DFT results

r2SCAN+U run on bismuth niobate (space group #9) finished: volume of the conventional unit cell (24 atoms) = 338.4 Å³
PET-OMAD-S (machine-learned potential) run on AlAu3Sr2 (space group #25) finished: conventional cell volume (6 atoms) = 148.1 Å³
PBE run on potassium niobate (space group #12) finished: unit cell volume (Z = 4) = 325.5 Å³
SevenNet-0 (machine-learned potential) run on RhZnF6 (space group #143) finished: cell volume (Z = 3) = 322.0 Å³